Simulation summary

crystal & symmetry & method & result \\
\hline
ScHf6TiN10 & Cm & r2SCAN & unit cell volume 420.5 Å³; number of formula units Z 2; volume per atom 11.68 Å³ \\
Ti2TaCo6Al3 & Pmm2 & EAM (force field) & conventional cell volume (12 atoms) 166.6 Å³ \\